Computed values

Q: What does PBEsol+DMFT give for Hf3VN4 (Pmm2, No. 25)?
A: The electronic heat capacity coefficient γ is 12.696 mJ/(mol K²).

Task: estimate the r2SCAN meta-GGA result for BaAu2Ga3 (C2/m, No. 12).
Answer: energy above hull 61 meV/atom, cohesive energy 3.40 eV/atom, states at Fermi level 0.43 per eV per atom, unenhanced Sommerfeld coefficient 6.06 mJ/(mol K²), density 9.02 g/cm³ and formation energy with spin-orbit coupling -0.513 eV/atom

Task: estimate the r2SCAN+rVV10 result for non-crystalline indium aluminum gallium tin oxide (Al/(In+Al+Ga+Sn) = 0.26, Ga/(In+Al+Ga+Sn) = 0.24, Sn/(In+Al+Ga+Sn) = 0.14) (remark: a learned potential made the glass).
Answer: vibrational entropy at 300 K 2.27 k_B per atom and zero-point energy 72.0 meV/atom

Q: What does r2SCAN meta-GGA give for PuFe2AsN (Cmcm, No. 63)?
A: The energy above hull is 5 meV/atom, the cohesive energy is 4.76 eV/atom, the states at Fermi level is 0.74 per eV per atom, the unenhanced Sommerfeld coefficient is 8.75 mJ/(mol K²), the density is 10.24 g/cm³ and the formation energy with spin-orbit coupling is -0.712 eV/atom.